Calculated properties

PbTe2(110) surface (Pa-3, #205), terminated by half a plane of Pb2Te2 over Te, from the bulk band edges | HSE06 | surface electron affinity χ 3.55 eV
Nb2Sr3O8(01-15) surface (R-3m, #166), terminated by O over 2 O, from the bulk band edges | HSE06 | surface electron affinity χ 1.59 eV
PtAgTeO6(001) surface (C2/c, #15), terminated by 3 O over PtTe, from the bulk band edges | r2SCAN | surface electron affinity χ 8.43 eV
WTmO4Cl(110) surface (P-1, #2), terminated by O over Cl and W, from the bulk band edges | r2SCAN (remark: 4f levels left out) | surface electron affinity χ 4.74 eV
Mg2SrN2(0001) surface (P-3m1, #164), terminated by Mg over N, from the bulk band edges | HSE06 | surface electron affinity χ 0.72 eV
MgTi2O2(PO4)2 (P21/c), (100) surface, ending in half a plane of Mg over O, from the bulk band edges | HSE06 | surface electron affinity χ 4.42 eV
ZnCd2Te2Se(100) surface (Cmc2_1, #36), terminated by CdTe over ZnSe, from the bulk band edges | r²SCAN+rVV10 | surface electron affinity χ 4.23 eV
TiSmO3Cl(001) surface (C2/m, #12), terminated by Cl over Sm, from the bulk band edges | HSE06 (remark: 4f levels left out) | surface electron affinity χ 3.32 eV
Ni9O10 (P-1), (1-11) surface, ending in O over Ni, O, Ni, O and Ni, from the bulk band edges | r²SCAN+U | surface electron affinity χ 5.15 eV
AgNa4Cl5(11-20) surface (R-3m, #166), film 7.9 angstroms in thickness | TASK | surface electron affinity χ 0.70 eV
fluorite-type BaF2(110) surface, terminated by BaF2 over BaF2, from the bulk band edges | HSE06 | surface electron affinity χ -0.66 eV
CsCl-type CsI(100) surface (Pm-3m, #221), terminated by half a plane of I over Cs, from the bulk band edges | HSE06 | surface electron affinity χ 2.45 eV; vs measured: CsI (Pm-3m): surface electron affinity = 0.1 eV
HfTe4(110) surface (P4/mcc, #124), film 9.2 angstroms in thickness | WC | surface electron affinity χ 4.58 eV
Na2S2O7(010) surface (P-1, #2), terminated by O over O and Na, from the bulk band edges | HSE06 | surface electron affinity χ 1.56 eV
ordered CuGaSe0.5S1.5(11-1) surface (C2, #5), terminated by CuGaSeS over Cu, from the bulk band edges | r2SCAN | surface electron affinity χ 4.12 eV
ScNbCo2Bi2 (Pmn21), (001) surface, ending in half a plane of Co over ScBi, from the bulk band edges | HSE06 | surface electron affinity χ 2.98 eV
Nd2Co(SO4)2(TeO3)2 (P-1), (001) surface, ending in half a plane of Co over O, from the bulk band edges | r²SCAN+U (remark: 4f levels left out) | surface electron affinity χ 2.44 eV
VZrO4(11-1) surface (P2/c, #13), terminated by O over 2 O, from the bulk band edges | r²SCAN+U | surface electron affinity χ 4.67 eV
TaScMg2O6(11-20) surface (R3, #146), terminated by O over 2 O, from the bulk band edges | r2SCAN | surface electron affinity χ 2.38 eV
Mg5SrP4(10-10) surface (P-3m1, #164), terminated by half a plane of Mg2P2 over half a plane of Mg2P2 and SrMg, from the bulk band edges | r2SCAN | surface electron affinity χ 3.60 eV
Ga2CaS4(010) surface (Fddd, #70), terminated by S over Ga, from the bulk band edges | HSE06 | surface electron affinity χ 3.27 eV
Mg2AuAlSe4 (I-42m), (001) surface, ending in half a plane of Mg over 2 Se, from the bulk band edges | r²SCAN+rVV10 | surface electron affinity χ 4.96 eV
GaIn2P2As(100) surface (I-4m2, #119), film 6.1 angstroms in thickness | r2SCAN | surface electron affinity χ 4.69 eV
MgTe (R-3m), sheet, 3 layers | TASK | surface electron affinity χ 2.08 eV